| compound | space group | case | functional | result |
|---|---|---|---|---|
| ZrPt2Zn2 | P21/m | - | r2SCAN | plasma frequency 3.95 eV; rms Fermi velocity 5.29 ×10⁵ m/s; resistivity times mean free path 18.0 ×10⁻¹⁶ Ω m²; lowest plasma frequency 3.35 eV; highest plasma frequency 4.56 eV; resistivity times mean free path along best axis 13.6 ×10⁻¹⁶ Ω m² |
| ferroelectric Sn₂P₂S₆ | - | - | r2SCAN | calculated least direct gap slope with log volume 2.16 eV |
| Sb1 Ta2 | P4/nmm | - | r2SCAN+rVV10 | mean surface energy of the equilibrium shape 0.70 J/m²; share of the equilibrium shape on its main form of face 70 %; flatness of the equilibrium shape 4.81; elongation of the equilibrium shape 1; sphericity of the equilibrium shape 0.64; formation energy of a 5 nm particle 0.050 eV per atom |
| Cr4 Ru1 Ta5 | P4/mmm | - | r2SCAN | states at Fermi level with spin-orbit coupling 0.59 per eV per atom; cohesive energy with spin-orbit coupling 5.84 eV/atom |
| Ba1 F1 Sb1 Zn1 | P4/nmm | - | r2SCAN | electrons per atom (filled shells, Ba 5p) 6.0; band centre from the Fermi level (filled shells, Ba 5p) -13.61 eV; electrons per atom (filled shells, Zn 3d) 10; band centre from the Fermi level (filled shells, Zn 3d) -7.45 eV; electrons per atom (filled shells, Sb 5s) 1.8; band centre from the Fermi level (filled shells, Sb 5s) -9.18 eV |
| Tm4GaS3 | I4/mmm | - | r2SCAN+rVV10 | shear modulus 62 GPa; Young's modulus 153 GPa |
| Au1 Cu1 Ga2 O4 | P-6m2 | - | r2SCAN | hole mass (harmonic mean over directions) 0.470 m_e |
| Au1 Pt1 Sb1 | C2/m | - | r2SCAN | nearest neighbours (Pt–Sb) 2.69 Å; nearest neighbours (Au–Au) 2.73 Å |
| Ca1 In2 P2 | P6₃/mmc | - | r2SCAN | rms displacement along one axis at 0 K (Ca) 0.053 Å; rms displacement along one axis at 0 K (In) 0.040 Å; rms displacement along one axis at 0 K (P) 0.050 Å |
| Bi2 O6 Sr1 Ti1 | R3 | - | SCAN | onset of strong absorption (10 per μm) 3.160 eV; reflectance at 589 nm 20.56 %; refractive index at 589 nm 2.659; extinction coefficient at 589 nm 0.000; refractive index at 193 nm 1.989; extinction coefficient at 193 nm 1.837 |
| La4RuAg | F-43m | 99Ru Mössbauer spectrum | r2SCAN | isomer shift against Ru metal (Ru) 0.20 mm/s; quadrupole coupling (Ru) 0.43 mm/s; field gradient Vzz (Ru) 5.60 ×10²¹ V/m²; field gradient's asymmetry (Ru) 0.00 |
| Mn1 O4 S1 | Cmcm | - | B3LYP | calculated band gap 5.82 eV |
| Ba2 O6 Sr1 U1 | R-3 | - | HSE06 | calculated smallest direct gap 4.217 eV |
| Au4 Be1 Cd3 | I4/mmm | - | HSE06 | calculated band gap 0.00 eV |
| F1 I2 K1 Sn1 | P2₁/m | +1.5% biaxial strain in the (001) plane | HSE06+D3(BJ) | lowest optical phonon at the zone centre (negative if imaginary) 40.40 cm⁻¹ |
| Mg3 N4 Pb1 Sr1 | Cm | +3% uniaxial strain along [001] | PET-OMat-S (machine-learned potential) | volume 15.4 Å³ per atom |